Calculated properties

Lu2TiO5 (space group No. 63), Au at an interstitial site (Au(i)) by the study of a defect (r2SCAN, against HSE06's band edges) → formation energy of the defect with the Fermi level at mid-gap, under growth conditions that favour it 1.84 eV, E_f(Au_i) at EF = E_VBM + Eg/2 with μ_Au at its elemental value 1.84 eV
ordered W0.5Mo0.5AsBr (space group No. 156), ε_biax = +1% in the (0001) plane by r2SCAN+rVV10 → elastic strain energy 2.318 meV per atom, average in-plane stress (σxx + σyy)/2 (tensile > 0) 1.859 GPa
YTa3N6 (space group P21/m) by r2SCAN meta-GGA → energy above the convex hull 58 meV per atom, cohesion energy 7.05 eV atom⁻¹, theoretical density 10.47 g/cm³, spin-orbit-corrected formation energy per atom -1.374 eV atom⁻¹
Ba4Al5 (space group No. 194), (10-11) face, Ba-terminated, with 3 Al beneath by r2SCAN meta-GGA → workfunction 2.5 eV